Calculated properties

| compound | symmetry | functional | result |
|---|---|---|---|
| V₂Nb₂TaN₅ | P3m1, no. 156 | BEEF-vdW | volume of the unit cell (10 atoms) 101.3 Å³ |
| Pt₅PdAg₂ | Amm2, no. 38 | r²SCAN | cell volume V (16 atoms) 251.2 Å³ |
| Pt₂MgRa | I4/mcm, no. 140 | r²SCAN | unit cell volume 396.6 Å³; number of atoms in the cell 16 |
| cuprite (dicopper oxide) | - | GGA-PBE | unit cell volume 79.21 Å³; number of formula units Z 2 |
| PbRhMgDy | F-43m, no. 216 | r²SCAN | volume of the conventional unit cell 319.0 Å³; number of formula units Z 4 |
| Al₃Ga₃N₄As₂ | P3m1, no. 156 | r²SCAN | volume of the conventional unit cell 172.4 Å³; number of formula units Z 1 |
| Mg₂AsN₃ | Cmce, no. 64 | PET-OMat-S (machine-learned potential) | unit-cell volume (48 atoms) 562.3 Å³ |
| InAl2PAs2 | I-4m2 | r²SCAN | conventional cell volume (Z = 2) 284.4 Å³; volume per atom 23.70 Å³ |
| MgPbSeTe | R3m, no. 160 | GGA-PBEsol | unit cell volume (hexagonal axes) 323.1 Å³; number of atoms in the cell 12 |
| cubic Hf3N4 | I-43d | PET-MAD-S 1.6 (machine-learned potential) | unit cell volume 302.7 Å³; number of atoms in the cell 28 |
| Zn₂Ti₃N | P4₁32, no. 213 | r²SCAN | volume of the conventional unit cell (24 atoms) 318.0 Å³; volume per atom 13.25 Å³ |
| Zn₃PAs | Cmme, no. 67 | r²SCAN | cell volume V (Z = 4) 380.0 Å³; volume per atom 19.00 Å³ |
| AsSbSe₃ | Pnma, no. 62 | PBE+D3(BJ) | cell volume V (20 atoms) 498.0 Å³ |
| Hf4Si3As5 | P-42m | r²SCAN | cell volume V 214.0 Å³; number of atoms in the cell 12 |
| AlNiAuTi | F-43m, no. 216 | MACE-MPA-0 (machine-learned potential) | unit-cell volume (16 atoms) 236.6 Å³ |
| AlLiC₂O₆ | R-3, no. 148 | PET-OMat-S (machine-learned potential) | cell volume (hexagonal axes) 270.4 Å³; number of formula units Z 3 |
| CoYGe | Pnma, no. 62 | r²SCAN | volume of the unit cell (12 atoms) 214.3 Å³ |
| Mo2Ru | I4/mmm | DFT-LDA | volume of the conventional unit cell 87.19 Å³; number of formula units Z 2 |
| Rh₂VTa₃ | Fmm2, no. 42 | PET-OMat-S (machine-learned potential) | volume of the conventional unit cell (Z = 4) 399.5 Å³ |
| RuFeK₂O₆ | R3m, no. 160 | GGA-PBEsol | cell volume (hexagonal axes) 401.2 Å³; number of atoms in the cell 30 |
| ZnCu₂Br₄ | I-42m, no. 121 | MACE-MPA-0 (machine-learned potential) | cell volume 379.6 Å³; number of atoms in the cell 14 |
| CsFr₃Br₄Cl₄ | Amm2, no. 38 | GGA-PBEsol | volume of the conventional unit cell 993.2 Å³; number of atoms in the cell 24 |
| Pd₂Mg₃Ca₂ | C2/m, no. 12 | HSE | unit cell volume 324.6 Å³; number of atoms in the cell 14; volume per atom 23.19 Å³ |
| CuCdGaS3 | Cm | PET-OMat-S (machine-learned potential) | volume of the conventional unit cell 510.2 Å³; number of formula units Z 4 |